* ScAu2In in P4/mmm, No. 123: DFT-r2SCAN quadrupole coupling size (In) 259 MHz, highest NQR line (In) 43.2 MHz
* Rb2Mg3GeAs4 in C222, No. 21: r2SCAN+rVV10 quadrupole coupling size (Ge) 3.42 MHz, highest NQR line (Ge) 0.570 MHz, field gradient Vzz (As) 21.9 ×10²¹ V/m², field gradient's asymmetry (As) 0.27, quadrupole coupling size (As) 165 MHz, highest NQR line (As) 83.3 MHz
* MgSc2Nb3N6 in C2/m: DFT-r2SCAN quadrupole coupling size (Sc) 3.25 MHz, highest NQR line (Sc) 0.696 MHz
* Cs3KMn2Br9 in P-3m1, No. 164: r2SCAN+U+rVV10 quadrupole coupling size (Mn) 5.41 MHz, highest NQR line (Mn) 1.62 MHz
* Pd3Zn in P6_3/mmc, No. 194: DFT-r2SCAN quadrupole coupling size (Zn) 0.550 MHz, highest NQR line (Zn) 0.165 MHz
* BiMnVO5 in P-1, No. 2: r2SCAN+U quadrupole coupling size (Mn) 18.0 MHz, highest NQR line (Mn) 5.34 MHz, field gradient Vzz (V) 1.00 ×10²¹ V/m², field gradient's asymmetry (V) 0.22, quadrupole coupling size (V) 1.25 MHz, highest NQR line (V) 0.267 MHz
* Na6AmO6 in R-3, No. 148: DFT-r2SCAN quadrupole coupling size (O) 3.42 MHz, highest NQR line (O) 0.974 MHz
* Y3RhPt2In3 in P-62m, No. 189: DFT-r2SCAN quadrupole coupling size (In) 25.2 MHz, highest NQR line (In) 4.16 MHz
* SrIrPdSn2 in P4/nmm, No. 129: DFT-r2SCAN quadrupole coupling size (Pd) 127 MHz, highest NQR line (Pd) 38.0 MHz
* Ba2PdPt3Zn4 in P-4m2, No. 115: DFT-r2SCAN quadrupole coupling size (Pd) 178 MHz, highest NQR line (Pd) 53.5 MHz
* ZrTaAl in Imma, No. 74: DFT-r2SCAN quadrupole coupling size (Ta) 1785 MHz, highest NQR line (Ta) 382 MHz, field gradient Vzz (Al) 3.32 ×10²¹ V/m², field gradient's asymmetry (Al) 0.80, quadrupole coupling size (Al) 11.8 MHz, highest NQR line (Al) 3.22 MHz
* Na3VO2(HIO6)·5H2O in P-1, No. 2: r2SCAN+rVV10 quadrupole coupling size (I) 204 MHz, highest NQR line (I) 60.9 MHz